Calculated properties

[r2SCAN] monoclinic CuMgGe2O6 (C2/c, no. 15): bulk elastic modulus = 108 GPa
[HISS] tetragonal MgAg2SiTe4 (I-4, no. 82): bulk elastic modulus = 43 GPa